crystal, method, d_min (film–substrate) [Å], potential step due to the interface dipole [eV]
Ni2B (110) (I4/mcm)/KI (100) (Fm-3m), r²SCAN+rVV10, 2.62, 2.16